DFT results

Zn4HfGeO8 (C2/m) by r2SCAN meta-GGA -> unit cell volume (Z = 2) 311.2 Å³
zinc hexafluorostannate (ZnSnF6) (Pm) by DFT (PBE) -> unit cell volume 110.1 Å³, number of atoms in the cell 8
LaRhI (P-3m1) by vdW-DF-cx -> volume of the conventional unit cell 185.9 Å³, number of formula units Z 2, volume per atom 30.98 Å³
Li5PSe (P4/mmm) by MACE-MPA-0 (machine-learned potential) -> cell volume 108.1 Å³, number of formula units Z 1
mercury rhodium sulfide (HgRh2S4) (Fd-3m) by r2SCAN meta-GGA -> conventional cell volume (56 atoms) 1065 Å³
intermetallic Ti3Ru (Cmcm) by DFT (PBEsol) -> cell volume V (Z = 4) 242.5 Å³
lutetium cobalt boride (LuCo3B2) (P6/mmm) by DFT (PBEsol) -> cell volume (Z = 1) 61.68 Å³
C10H12P2O4 (P-1) by rVV10 -> volume of the unit cell (28 atoms) 292.0 Å³, volume per atom 10.43 Å³
magnesium cadmium sulfide (MgCdS2) (Pmn21) by r2SCAN meta-GGA -> unit cell volume (8 atoms) 176.2 Å³
vacancy-ordered double perovskite cesium tellurium chloride by MACE-MPA-0 (machine-learned potential) -> cell volume V (36 atoms) 1297 Å³, volume per atom 36.02 Å³
SrCaMgTeO6 (Cm) by r2SCAN meta-GGA -> volume of the unit cell (Z = 2) 241.9 Å³
ruthenium cobalt titanium silicide (RuCoTiSi6) (I4mm) by DFT (PBE) -> unit cell volume 268.1 Å³, number of formula units Z 2, volume per atom 14.89 Å³
Hg3SSe2 (P3m1) by r2SCAN-L -> cell volume 350.9 Å³, number of atoms in the cell 12, volume per atom 29.24 Å³
hafnium zirconium tin oxide (Hf2ZrSnO8) (I-42m) by r2SCAN meta-GGA -> volume of the unit cell 268.4 Å³, number of formula units Z 2, volume per atom 11.18 Å³
Li2PbSnS2Se2 (P2) by PET-OMat-S (machine-learned potential) (remark: doubtful: it relaxed to a cell whose proportions differ from the given one's by over 8%) -> conventional cell volume (Z = 2) 394.5 Å³, volume per atom 24.66 Å³
TiSiO4 (I-4) by LDA+U -> unit cell volume (Z = 2) 247.0 Å³
palladium hafnium oxide (Pd2HfO6) (Pmn21) by r2SCAN meta-GGA -> cell volume V (36 atoms) 419.0 Å³
calcium indium oxide (Ca3InO) (Pm-3m) by r2SCAN meta-GGA -> unit cell volume 114.7 Å³, number of atoms in the cell 5
Sn2ZnO2Cl2 (C2/m) by r2SCAN+rVV10 -> unit cell volume 270.2 Å³, number of formula units Z 2
Sc2GeSb2Te7 (P-3m1) by r2SCAN+rVV10 -> unit cell volume (12 atoms) 369.5 Å³
cubic lutetium oxide by r2SCAN meta-GGA -> unit cell volume (80 atoms) 1111 Å³
cadmium tin telluride (CdSn3Te4) (P4/mmm) by DFT (PBEsol) -> unit cell volume 239.9 Å³, number of formula units Z 1
simple hexagonal germanium by DFT (PBE) -> unit cell volume (1 atom) 19.37 Å³
SrUS2F (P4/nmm) by r2SCAN meta-GGA -> unit cell volume 224.3 Å³, number of atoms in the cell 10, volume per atom 22.43 Å³